Calculated properties

DFT (r2SCAN) gives SrMn2AsP (I4mm) a one-dimensional r.m.s. amplitude of vibration of strontium atoms at 298 K of 0.117 angstrom, a one-dimensional r.m.s. amplitude of vibration of manganese atoms at 298 K of 0.094 angstrom, a one-dimensional r.m.s. amplitude of vibration of arsenic atoms at 298 K of 0.094 angstrom and a one-dimensional r.m.s. amplitude of vibration of phosphorus atoms at 298 K of 0.095 angstrom.
r2SCAN+rVV10 gives the (001) surface of EuGeS3 (P-1) (ending in 3 S over Eu) a site-projected magnetic moment of the outermost Eu atoms of 6.85 μB.
hybrid DFT (HSE06) predicts that DyAl3(BO3)4 (R32) has a high-frequency dielectric constant of 3.02, a RI of 1.74, a birefringence δ of 0.073, a normal-incidence reflectance below the band gap of 0.073 and an α_el of 17.2 Å³ per formula unit.
hybrid DFT (HSE06) gives substitutional Se on the As site in AuAsOS (P21) (2a (0.45, 0.39, 0.7)) a trap level E_t − E_v (+/0) of 1.03 eV, a trap depth E_c − E_t (+/0) of 1.84 eV, a trap level E_t − E_v (0/−) of 1.30 eV and a trap depth E_c − E_t (0/−) of 1.57 eV.